DFT results

NaTbSi2O6 [P21/c, No. 14] | r²SCAN | average net Bader charge per Na atom: 0.90 e | average net Bader charge per Tb atom: 2.29 e | average net Bader charge per Si atom: 3.32 e | average net Bader charge per O atom: -1.64 e
LaScGa4 [P6/mmm] | r²SCAN | average net Bader charge per La atom: 1.30 e | average net Bader charge per Sc atom: 1.41 e | average net Bader charge per Ga atom: -0.68 e